Q: What does r²SCAN+U give for MnUF₆·3H₂O (C2/c)?
A: The formation energy relative to the convex hull is 0.0 meV/atom and the crystal density is 4.43 g/cm3.
In the lab, MnUF6·3H2O (C2/c) shows a density of 4.41 g/cm³ (monoclinic).

Q: What does r2SCAN give for AlIrHf (Cmcm)?
A: The interband part of Im ε(ω) at a photon energy of 3 eV is 11 and the interband part of Im ε(ω) at a photon energy of 5 eV is 11.

Task: estimate the r²SCAN+rVV10 result for CrSc₃K₃Te₈ (R-3m).
Answer: V_zz at the K nucleus -1.64 ×10²¹ V/m², EFG asymmetry (K) 0.26, absolute value of the nuclear quadrupole coupling constant of potassium 2.39 MHz, highest nuclear quadrupole resonance frequency of potassium 1.21 MHz, V_zz at the Sc nucleus 0.75 ×10²¹ V/m² and EFG asymmetry (Sc) 0.90

Q: What does r2SCAN give for PtSr₂Si₂ (C2/m)?
A: The volume is 24.4 Å^3/atom.

Q: What does r2SCAN give for AuMn₂Ge₂ (Pmma)?
A: The average Mn Bader charge is 0.60 e, the average Au Bader charge is -0.57 e and the average Ge Bader charge is -0.32 e.

Task: estimate the r2SCAN result for Zr3As2 (Pnma).
Answer: C44 84.9 GPa, C55 70.0 GPa and C66 83.6 GPa

Q: What does r²SCAN+rVV10 shifted to the HSE06 gap give for Ta₂Tl₄S₁₁ (P-1)?
A: The theoretical offset of the absorption onset above the band gap is 0.07 eV, the threshold energy for direct absorption of 10 per micrometer is 2.62 eV, the direct contribution to the absorption coefficient at 589 nm is 0.00 per μm and the ideal solar conversion efficiency of a 0.5 micron thick PV cell without phonon-assisted absorption is 17.5 %.

Q: What does r2SCAN give for Pd₁₂La₄P (I4mm)?
A: The 400–700 nm absorption cross section per volume of a sphere in water in the small-particle limit is 12 μm²/μm³ and the 700–1350 nm absorption cross section per volume of a sphere in water in the small-particle limit is 5.6 μm²/μm³.

Q: What does r2SCAN give for WTa₃ (P2/m)?
A: The C44 is 70.4 GPa, the C55 is 75.3 GPa, the C66 is 78.2 GPa, the C15 is 3.7 GPa, the C25 is -0.4 GPa and the C35 is 1.9 GPa.

Task: estimate the r²SCAN+rVV10 result for glassy Ge₄₄As₂₆Se₂₀Te₁₀ (remark: a learned potential made the glass; this method failed its lab check; its conductivities tend to be low).
Answer: Allen–Feldman thermal conductivity κ_AF at 300 K 0.197 W/(m·K) and α(300 K) 0.133 mm²/s

Q: What does HSE06 give for SrPbFeBiO6 (F-43m) (remark: not the ground state; doubtful)?
A: The theoretical bandgap is 1.63 eV.

Task: estimate the HSE06 result for a (103) slab of SrCu₂(BO₃)₂ (strontium copper borate) (I-42m) (SrCu2(BO3)2 termination above O, from the bulk band edges).
Answer: surface ionization potential 5.74 eV

Q: What does HSE06 give for GaTaZrC (P-3m1)?
A: The DOS within ~0.2 eV of E_F is 0.238 states/eV per atom.

Q: What does r2SCAN give for La2Pd3Cu (Pmm2)?
A: The bulk modulus B_0 is 86 GPa.

Q: What does MS-PBEl give for C4H9Cl2F3O3PSeSb (P21/c) (remark: doubtful: it includes the strain energy of another functional's geometry)?
A: The formation energy from the elements is -0.55 eV/atom.

Q: What does r2SCAN give for VB (vanadium monoboride) (I4₁/amd)?
A: The shear modulus G is 245 GPa, the modulus of elasticity is 573 GPa, the ν is 0.17, the crystal density is 5.72 g/cm3, the inverse volume compressibility is 289 GPa and the A^U is 0.08.
Experiment gives VB (CrB type, Cmcm) a density of 5.44 g/cm³ (pycnometry).

Q: What does r2SCAN give for Ba2In2Si3O10S (Pca21)?
A: The energy spacing of the two uppermost valence bands is 0.00 eV.

Task: estimate the r²SCAN+rVV10 result for SnTe(100) with an Au(100) overlayer, lattice match 4 (remark: this method failed a lab check: work of separation).
Answer: work of separation 1.28 J/m^2

Task: estimate the r²SCAN+rVV10 result for VFr₂Se₃ (Cmcm).
Answer: absolute value of the spin moment μ_S at the V site (SOC included) 1.13 μ_B and total spin moment M_spin with spin–orbit coupling (SOC) 1.00 μB per formula unit

Task: estimate the BEEF-vdW result for the (100) surface of BaMg2Sn2 (P4/nmm) (9.7 Å film).
Answer: DOS within ~0.2 eV of E_F 0.320 states/eV per atom

Q: What does r²SCAN+rVV10 give for C₁₆H₁₈N₂O₃S (P-1)?
A: The formation energy relative to the convex hull is 193 meV/atom, the E_coh per atom is 4.85 eV/atom and the crystal density is 1.45 g/cm3.

Q: What does r²SCAN+rVV10 with HSE06 band edges give for TeO₂(110) grown on Ag₃PSe₄(010)?
A: The VBM of the film relative to the substrate is -1.11 eV and the CBM of the film relative to the substrate is 1.69 eV.

Q: What does r2SCAN give for ScCoAs2 (P4/nmm)?
A: The 400–700 nm absorption cross section per volume of a sphere in water in the small-particle limit is 16 μm²/μm³ and the 700–1350 nm absorption cross section per volume of a sphere in water in the small-particle limit is 5.1 μm²/μm³.

Q: What does r2SCAN give for CuFeP (P4/nmm)?
A: The unscreened Drude ħω_p is 1.90 eV, the energy of the lowest plasmon mode is 20.01 eV, the plasmonic quality factor −ε_1/ε_2 at 633 nm is 0.02, the solar absorptance of an opaque sample is 46 %, the visible light transmission (VLT) through a 10 nm film is 24 % and the mean ε2 over 800–2500 nm (interband only, no Drude term) is 31.